Calculations on RhCu in P-6m2 with DFT (PBE) yield a total spin moment of 0.29 μB per formula unit.
Calculations on Ca<sub>3</sub>Ni<sub>4</sub>Ga<sub>4</sub> in No. 217 with r²SCAN+rVV10 yield a total spin moment of 0.00 μB per formula unit.
With DFT (PBEsol), we obtain for MgFeIr<sub>2</sub> in No. 225 a total spin moment of 4.07 μB per formula unit.
Calculations on LuY2O4Br in Cmcm with DFT (PBEsol) yield a total spin moment of 0.00 μB per formula unit.
Calculations on AlSb with r²SCAN+rVV10 yield a total spin moment of 0.00 μB per formula unit.
Calculations on Tl<sub>2</sub>WOCl<sub>5</sub> in No. 107 with r²SCAN+U+rVV10 yield a total spin moment of 0.00 μB per formula unit.
With DFT (r2SCAN), we obtain for Mn<sub>2</sub>Fe<sub>2</sub>Co in No. 129 a total spin moment of 0.00 μB per formula unit.
Calculations on Zr3Pb2C2 in R-3m with DFT (PBEsol) yield a total spin moment of 0.00 μB per formula unit.
Calculations on Mg<sub>2</sub>BeTeSe<sub>2</sub> in No. 44 with r²SCAN+rVV10 yield a total spin moment of 0.00 μB per formula unit.
With DFT (r2SCAN), we obtain for Dy<sub>5</sub>Mg<sub>24</sub> in No. 217 (remark: 4f moments left out) a total spin moment of 0.00 μB per formula unit.
With r²SCANh, we obtain for Sc8OsAu2 in C2/m a total spin moment of 0.00 μB per formula unit.
Calculations on half-Heusler MgCuSb in F-43m with DFT (PBEsol) yield a total spin moment of 0.00 μB per formula unit.
Calculations on KO2 in Cmce with HSE06+D3 (remark: the magnetic order is undecided) yield a total spin moment of 0.00 μB per formula unit.
Calculations on Mo<sub>3</sub>Fe<sub>3</sub>Ga<sub>2</sub> in No. 166 with LAK (remark: another spin order may be lower) yield a total spin moment of 7.30 μB per formula unit.
Calculations on ScBeC2 in P4/nmm with DFT (r2SCAN) yield a total spin moment of 0.00 μB per formula unit.
Calculations on BaCaNi<sub>3</sub> in No. 156 with r²SCAN+rVV10 yield a total spin moment of 0.47 μB per formula unit.